When Er2PbC in P63/mmc is calculated with r²SCAN, the volume of the unit cell is 176.1 Å³ and the number of formula units Z is 2.
We ran GGA-PBE on AlLaSc₂O₆ in R3, no. 146 and found that its volume of the unit cell (hexagonal axes) is 367.8 Å³ and its number of formula units Z is 3.